- Zr₃Rh₂PtZn₃ (P6̄2m): r2SCAN meta-GGA stiffness coefficient c11 214 GPa, stiffness coefficient c12 138 GPa, stiffness coefficient c13 134 GPa, stiffness coefficient c33 172 GPa, stiffness coefficient c44 58.6 GPa
- Mg₃AgGa₂ (P4/mmm): r2SCAN meta-GGA ε2^inter(3 eV) 11, ε2^inter(5 eV) 2.2
- RbNaZnS2 (C2/c): r2SCAN+rVV10 Rb 4p electron count per atom (filled states) 6.0, DOS-weighted average of E − E_VBM over occupied Rb 4p states -10.56 eV, Zn 3d electron count per atom (filled states) 10, DOS-weighted average of E − E_VBM over occupied Zn 3d states -5.67 eV, S 3p electron count per atom (filled states) 5.3, DOS-weighted average of E − E_VBM over occupied S 3p states -1.45 eV
- NiCrN₂ (I4̄2d): r2SCAN meta-GGA nearest-neighbour Cr–N distance 1.83 Å, nearest-neighbour Ni–N distance 1.94 Å
- Cu₃Mo₂O₈(OH)₂ (P2₁/c): r2SCAN+U formation energy -1.4 eV/atom
- CaIn₂Bi (P4mm): r2SCAN+rVV10 energy above the lowest-energy combination of other phases 34 meV atom⁻¹, Fermi-level density of states 0.32 per eV per atom
- TaVRh2 (P4/mmm): r2SCAN meta-GGA magnetic moment 0.0 Bohr magnetons per atom
- PdTe2O5 (C2/c): r2SCAN+rVV10 me* (DOS) 6.8 m_0, effective conduction band density of states (300 K) 4.4e+20 cm^-3, energy separation to the next conduction band 0.57 eV, hole effective mass mh* 3.8 m_0, hole density-of-states effective mass 6.7 m_0, VB effective density of states at room temperature 4.4e+20 cm^-3
- orthorhombic Si₂CN₄(100) with a fcc rhodium(111) overlayer: r2SCAN+rVV10 with HSE06 band edges (remark: this method failed a lab check: a barrier's change between two metals on one substrate) n-SBH 3.38 eV, p-SBH 2.39 eV
- MnNiCu₂ (I4/mmm), (100) slab, 5.3 Å film: r2SCAN meta-GGA vacuum work function 4.5 eV
- Rb₂InBr₃ (C2/c): r2SCAN+rVV10 E_hull 32 meV atom⁻¹, crystal binding energy relative to isolated atoms 3.00 eV/atom, theoretical density 3.82 g/cm^3
- Ta₃GaC (Cmcm): r2SCAN meta-GGA g(EF) 0.38 per eV per atom
- Zn₆InGa₈ (R3̄): r2SCAN meta-GGA Zn 3d partial density of states at the Fermi level per eV per Zn atom 0.008, In 5s partial density of states at the Fermi level per eV per In atom 0.12, In 5p partial density of states at the Fermi level per eV per In atom 0.32, Ga 4s partial density of states at the Fermi level per eV per Ga atom 0.10, Ga 4p partial density of states at the Fermi level per eV per Ga atom 0.28
- YFeTeO₆ (P3̄1c): r2SCAN+U (remark: without LO-TO splitting) highest-frequency Γ mode without LO–TO splitting 730 cm-1
- TaV₂Al (P4/mmm): r2SCAN meta-GGA ε2^inter(3 eV) 20, ε2^inter(5 eV) 9.8
- alpha-yttrium sulfide fluoride (P4/nmm): r2SCAN shifted to the HSE06 gap calculated absorption edge offset above Eg 0.41 eV, photon energy at which the direct absorption coefficient reaches 10 μm⁻¹ 4.11 eV, direct-transition absorption coefficient α(589 nm) 0.00 per μm, ideal solar cell efficiency for a 0.5 μm thick absorber with direct absorption only 8.8 %
- Hf₃ZrN (Immm): r2SCAN meta-GGA reflectance (λ = 450 nm) 48 %, reflectance (λ = 550 nm) 53 %, reflectance (λ = 633 nm) 56 %, reflectance (λ = 650 nm) 57 %
- Rb₃Pr₃P₄S₁₆ (P1̄), fluorine-on-sulfur substitution, site 2i at 0.27 0.08 0.7: r2SCAN+rVV10 with HSE06 band edges (remark: 4f levels left out) (+1/−1) level relative to the valence band maximum 1.65 eV, (+1/−1) level's depth below the conduction band minimum 1.62 eV
- Sr₃WO₆ (tristrontium tungstate) (Cc): r2SCAN meta-GGA r2SCAN band gap without spin-orbit coupling 3.53 eV
- MgRhCu (Imma): r2SCAN meta-GGA unscreened Drude plasma energy 4.98 eV, unscreened plasma energy (minimum over polarisation directions) 4.15 eV, lowest plasmon frequency 11.50 eV, plasmonic quality factor −ε1/ε2 at 633 nm 0.43, solar absorptivity of the opaque material 33 %, luminous transmittance of a 10 nm thick film 26 %
- NaLuZn₂F₈ (I422): r2SCAN shifted to the HSE06 gap photon energy at which the direct absorption coefficient reaches 1 μm⁻¹ 7.82 eV, calculated absorption edge offset above Eg 0.86 eV, photon energy at which the direct absorption coefficient reaches 10 μm⁻¹ 8.81 eV, direct-transition absorption coefficient α(589 nm) 0.00 per μm, ideal solar cell efficiency for a 0.5 μm thick absorber with direct absorption only 0.0 %
- HfGeO4 (I41/a), Nb on Hf's site: r2SCAN with HSE06 band edges zero-phonon line for hole capture in charge state 0 3.55 eV, structural relaxation energy after a defect of charge 0 captures a hole 0.87 eV, average phonon energy for hole capture in charge state 0 73 meV, lower limit of the Huang-Rhys parameter for hole capture at q = 0 12.0, ΔEb (classical, nonradiative hole capture, q = 0) 2.06 eV, peak photon energy emitted if hole capture by the 0 charge state is radiative 2.68 eV
- NiCo2S4 (Fd-3m): r2SCAN meta-GGA g(EF) 0.42 per eV per atom
- ZnGa₅O₈ (F4̄3m): r2SCAN, for the best-conducting or the mean polarisation photon energy for an interband contribution of 1 to the imaginary permittivity (light polarized along the best-conducting direction or polarization-averaged) 0.92 eV, lowest plasmon energy ħω_p (highest-conductivity or averaged polarization) 1.90 eV
- Fm-3m NaCl(110) on F-43m SiGe(110): r2SCAN+rVV10 with HSE06 band edges valence band lineup (film measured from the substrate) -4.58 eV, conduction band lineup (film measured from the substrate) 1.09 eV
- Hf₃ZrC₂Te₂ (P3m1): r2SCAN meta-GGA incompressibility 148 GPa
- C₆H₁₆Cl₂P₂Sn (P1̄): r2SCAN+rVV10 me* (DOS) 2.3 m_0, effective conduction band density of states (300 K) 9e+19 cm^-3, energy separation to the next conduction band 0.08 eV, hole effective mass mh* 4.0 m_0, hole density-of-states effective mass 5.5 m_0, VB effective density of states at room temperature 3.3e+20 cm^-3
- BaBiMgF7 (P21/c), at 300 K: r2SCAN meta-GGA phonon frequency below which 50% of the heat is carried 28 cm-1, phonon frequency below which 90% of the heat is carried 288 cm-1
- Rb4HgBi2 (R-3m): r2SCAN+rVV10 (remark: without LO-TO splitting) highest-frequency Γ mode without LO–TO splitting 162 cm-1
- a-La₀.₅₃Ti₀.₃₃Si₀.₁₄O₁.₇₃₅: r2SCAN+rVV10 (remark: a learned potential made the glass) site-averaged La Born charge 4.21 e, site-averaged O Born charge -2.36 e, site-averaged Si Born charge 3.28 e, site-averaged Ti Born charge 4.25 e
- hydroxylborite (Mg₃(BO₃)(OH)₃), electrons in the conduction band: r2SCAN with spin–orbit coupling thermoelectric power at room temperature and a carrier density of 1e+18 cm⁻³ -461 μV/K, thermoelectric power at room temperature and a carrier density of 1e+19 cm⁻³ -267 μV/K, thermoelectric power at room temperature and a carrier density of 1e+20 cm⁻³ -103 μV/K, thermoelectric power at room temperature and a carrier density of 1e+21 cm⁻³ -21 μV/K
- MoVFeAl (P4mm), on the lattice of MoMnFeAl: DFT (PBEsol) DOS within ~0.2 eV of EF 0.984 states/eV per atom, average electron speed at the Fermi level 1.784 10⁵ m/s, degree of spin polarisation around EF -32.84 %, max. atomic spin moment ms 0.969 μ_B